DFT results

Q: What does HSE06 give for interstitial H in KLaS2 (space group R-3m)?
A: The transition level above valence band (+1/-1) is 2.30 eV and the transition level below conduction band (+1/-1) is 1.19 eV.